DFT results

Crystal & Space group & Theory & Unit cell volume (12 atoms) [Å³] \\
\hline
WTi$_{2}$C$_{2}$Si & P-6m2 & HSE & 140.8 \\